formula & symmetry & theory & refractive index in the long-wavelength limit & ion-clamped dielectric constant & refractive index at 589 nm & long-wavelength refractive-index anisotropy & 589 nm birefringence & threshold energy for direct absorption of 1 per micrometer [eV] \\
\hline
orthorhombic BiInS & Pnma & r2SCAN shifted to the HSE06 gap + SOC & 3.63 & 13.2 & 3.78 & 0.569 & 0.872 & 0.81 \\